{"compound": "monoclinic La6As2SbBi3", "space_group": "C2/m", "method": "r2SCAN meta-GGA", "average distance from Bi to its 6 nearest neighbors [Å]": 3.308}